Calculated properties

| crystal | symmetry | method | result |
|---|---|---|---|
| Mn-Pd-Pt compound Mn$_{2}$Pd$_{3}$Pt$_{7}$ | #69 | r2SCAN | sizes of spin moments (with spin-orbit coupling, Mn) 4.10 μB; sizes of spin moments (with spin-orbit coupling, Pd) 0.11 μB |
| calcium ruthenium iridium oxide (Ca$_{2}$RuIrO$_{6}$) | #12 | r2SCAN | sizes of spin moments (with spin-orbit coupling, Ru) 1.04 μB |
| rubidium bismuth cobalt fluoride (RbBiCoF$_{6}$) | #143 | r²SCAN+U | sizes of spin moments (with spin-orbit coupling, Co) 2.63 μB; net spin moment (with spin-orbit coupling) 3.00 μB per formula unit |
| Pu-Os compound PuOs$_{2}$ | #227 | r2SCAN | sizes of spin moments (with spin-orbit coupling, Pu) 4.46 μB; sizes of spin moments (with spin-orbit coupling, Os) 0.47 μB; net spin moment (with spin-orbit coupling) 3.88 μB per formula unit |
| Mn$_{2}$SeTe$_{2}$ | #166 | r²SCAN+rVV10 | sizes of spin moments (with spin-orbit coupling, Mn) 4.09 μB; sizes of spin moments (with spin-orbit coupling, Te) 0.18 μB; net spin moment (with spin-orbit coupling) 8.04 μB per formula unit |
| sodium gallium neptunium oxide (NaGaNpO$_{5}$) | #15 | r²SCAN+U | sizes of spin moments (with spin-orbit coupling, Np) 0.97 μB |
| KCmGeS$_{4}$ | #4 | r²SCAN+rVV10 | sizes of spin moments (with spin-orbit coupling, Cm) 6.56 μB |
| potassium titanium tin chloride (KTiSnCl$_{6}$) | #15 | r²SCAN+U+rVV10 | sizes of spin moments (with spin-orbit coupling, Ti) 0.84 μB; net spin moment (with spin-orbit coupling) 1.00 μB per formula unit |
| sodium actinium osmium oxide (Na$_{2}$AcOsO$_{6}$) | #14 | r2SCAN | sizes of spin moments (with spin-orbit coupling, Os) 0.40 μB; net spin moment (with spin-orbit coupling) 0.90 μB per formula unit |
| Mg5MnPt6 | Immm | r2SCAN | sizes of spin moments (with spin-orbit coupling, Mn) 4.10 μB |
| rubidium plutonium fluoride (RbPu$_{2}$F$_{7}$) | #65 | r2SCAN | sizes of spin moments (with spin-orbit coupling, Pu) 4.22 μB; net spin moment (with spin-orbit coupling) 9.70 μB per formula unit |
| strontium bismuth plutonium oxide (Sr$_{2}$BiPuO$_{6}$) | #12 | r²SCAN+U | sizes of spin moments (with spin-orbit coupling, Pu) 2.65 μB |
| La2CrTaN5 | P21 | r2SCAN | sizes of spin moments (with spin-orbit coupling, Cr) 1.24 μB |
| thallium titanium fluoride (TlTi$_{2}$F$_{7}$) | #65 | r²SCAN+U | sizes of spin moments (with spin-orbit coupling, Ti) 0.73 μB |
| UCoB4 | Pbam | r2SCAN | sizes of spin moments (with spin-orbit coupling, U) 1.31 μB; sizes of spin moments (with spin-orbit coupling, Co) 1.31 μB |
| silver manganese iodide (AgMn$_{3}$I$_{8}$) | #12 | r²SCAN+U+rVV10 | sizes of spin moments (with spin-orbit coupling, Ag) 0.11 μB; sizes of spin moments (with spin-orbit coupling, Mn) 4.61 μB; net spin moment (with spin-orbit coupling) 14.23 μB per formula unit |
| B$_{4}$Ce$_{4}$I$_{5}$ | #12 | r²SCAN+rVV10 | sizes of spin moments (with spin-orbit coupling, Ce) 0.96 μB |
| V2RuIr | Cmcm | r2SCAN | sizes of spin moments (with spin-orbit coupling, V) 0.72 μB |
| Ni7Pt5 | P2 | r2SCAN | sizes of spin moments (with spin-orbit coupling, Pt) 0.29 μB; net spin moment (with spin-orbit coupling) 7.32 μB per formula unit |
| francium titanium bromide (FrTi$_{2}$Br$_{7}$) | #11 | r²SCAN+U+rVV10 | sizes of spin moments (with spin-orbit coupling, Ti) 0.84 μB |
| thallium silver fluoride (Tl$_{2}$AgF$_{8}$) | #12 | r2SCAN | sizes of spin moments (with spin-orbit coupling, Ag) 0.54 μB |
| cesium lithium plutonium bromide (Cs$_{3}$Li$_{2}$PuBr$_{8}$) | #164 | r²SCAN+U | sizes of spin moments (with spin-orbit coupling, Pu) 4.63 μB; net spin moment (with spin-orbit coupling) 4.86 μB per formula unit |
| MnNiPtIn | F-43m | r2SCAN | sizes of spin moments (with spin-orbit coupling, Mn) 4.03 μB; sizes of spin moments (with spin-orbit coupling, Ni) 0.53 μB; sizes of spin moments (with spin-orbit coupling, Pt) 0.20 μB; net spin moment (with spin-orbit coupling) 4.74 μB per formula unit |
| hexagonal Laves phase Fe$_{2}$Ta | - | r2SCAN | sizes of spin moments (with spin-orbit coupling, Ta) 0.27 μB; net spin moment (with spin-orbit coupling) 4.29 μB per formula unit |